DFT results

AuCu3-type Ir3U
functional: r2SCAN
E_f: -0.67 eV atom⁻¹

ordered SnTe0.25Se0.75 (space group Pm, #6), temperature: 900, bands: hse06, carriers: electrons, doping: 19
functional: strained cells' levels (r²SCAN, without spin-orbit coupling)
deformation potential Ξ of the conduction band: 3.1 eV

CdBe4S2Se3 (space group Imm2), +1.5% uniaxial strain along [010]
functional: LDA
theoretical direct gap E_g,dir: 1.974 eV

RhGaCa2O6 (space group P2_1/c, #14)
functional: r2SCAN
B/G: 2.27
longitudinal wave velocity: 7.33 km/s
transverse speed of sound: 3.86 km/s
mean sound velocity v_m: 4.32 km/s
Debye temperature T_D: 576 K
lower limit of lattice thermal conductivity: 1.7 W m-1 K-1

Bi2TbO4Br (space group P4/mmm, #123)
functional: r2SCAN
CBM effective mass: 0.27 m_0

PuBi3K3S8 (space group R-3m, #166)
functional: r²SCAN+rVV10
in-plane (ab) electron effective mass: 16 m_0
electron effective mass along c: 7.2 m_0

film of tetragonal MoSi2(001) on orthorhombic CaSnO3(001)
functional: r²SCAN+rVV10 with HSE06 band edges
remark: this method failed a lab check: a barrier's change between two metals on one substrate
electron injection barrier: 0.441 eV
hole injection barrier: 3.77 eV

Zr2ZnC (space group R-3m)
functional: r2SCAN
λ at the reflectance dip: 540 nm
reflectivity at the bottom of the spectral dip: 37 %